compound	symmetry	theory	result
C12H12CdI2N6	P-1	r2SCAN+rVV10	shear modulus 6.2 GPa; Young's modulus 16.5 GPa; Poisson ratio 0.33; density 2.58 g/cm³; hydrostatic bulk modulus 13.5 GPa; universal anisotropy index 7.7
HfPt8	I4/mmm	DFT (r2SCAN)	shear modulus 87 GPa; Young's modulus 234 GPa